Computed values

Formula  Space group  Theory  E_ads(H) (MLIP relaxation and energy) [eV]  E_ads(N) (MLIP relaxation and energy) [eV]  Hydrogen adsorption energy minus nitrogen adsorption energy with structures relaxed and evaluated by a machine-learning potential [eV]
InNiNd(11-21)  P-62m  learned potential, on a structure that it relaxed and DFT didn't  -0.74  -1.33  0.60